Calculated properties

PBE0 gives cesium rubidium tantalum oxide (Cs2RbTaO4) (R-3) a net magnetic moment of 0.00 μB/formula unit.
hybrid DFT (HSE06) predicts that MgMnCoPt intermetallic (P-42m) (remark: another spin order may be lower) has a net magnetic moment of 6.05 μB/formula unit.
DFT (r2SCAN) gives MgAlO5P (P2_1/c) a net magnetic moment of 0.00 μB/formula unit.
DFT (r2SCAN) gives Ag12Cu4SbBr15 (Fmm2) (remark: the magnetic order is undecided) a net magnetic moment of 0.00 μB/formula unit.
optB88-vdW gives CrSeTe (P3m1) a net magnetic moment of 2.36 μB/formula unit.
DFT (r2SCAN) gives rubidium palladium oxide (Rb2PdO2) (I4/mmm) a net magnetic moment of 0.00 μB/formula unit.
DFT (PBE) predicts that L12 TiPt3 (Pm-3m) has a net magnetic moment of 0.00 μB/formula unit.
r²SCAN+rVV10 gives magnesium tin telluride (Mg14SnTe16) (Cm) a net magnetic moment of 0.00 μB/formula unit.
PBE+U gives cesium nickel fluoride (CsNi2F7) (Cmmm) a net magnetic moment of 0.00 μB/formula unit.
revTPSS predicts that AlB2-type vanadium diboride has a net magnetic moment of 0.00 μB/formula unit.
DFT-LDA gives Fe2Pd3Ag intermetallic (P4/mmm) a net magnetic moment of 6.68 μB/formula unit.
WC gives FePt3Cu2 intermetallic (Cmmm) (remark: other calculations of this phase find no net moment) a net magnetic moment of 3.90 μB/formula unit.
r²SCANh gives Ba24SbN7F24 (Cm) a net magnetic moment of 0.00 μB/formula unit.
r²SCAN+rVV10 gives potassium mercury plutonium selenide (KHgPuSe3) (Cmcm) a net magnetic moment of 5.00 μB/formula unit.
r²SCAN+U gives zinc molybdenum oxide (ZnMo2O4) (Fd-3m) a net magnetic moment of 0.00 μB/formula unit.
vdW-DF2 predicts that pyrochlore V2Lu2O7 (Fd-3m) has a net magnetic moment of 2.00 μB/formula unit.
TPSS predicts that Rh3Co intermetallic (Pm-3m) has a net magnetic moment of 3.09 μB/formula unit.
DFT (PBEsol) gives DyCu2Pb intermetallic (Fm-3m) (remark: another spin order may be lower) a net magnetic moment of 4.63 μB/formula unit.
DFT (PBE) predicts that W4Tc (I4/m) has a net magnetic moment of 0.00 μB/formula unit.
DFT (r2SCAN) gives Rb4Sn intermetallic (Im-3m) a net magnetic moment of 0.00 μB/formula unit.
DFT (r2SCAN) gives Y4PtGa12 intermetallic (Im-3m) a net magnetic moment of 0.00 μB/formula unit.
r²SCAN-L gives HfCrRuAl (F-43m) a net magnetic moment of 3.0 μB/formula unit.
DFT (r2SCAN) gives Cr4RhIr intermetallic (F-43m) a net magnetic moment of 0.00 μB/formula unit.
r²SCAN+U predicts that TlCuO2 (R-3m) has a net magnetic moment of 0.00 μB/formula unit.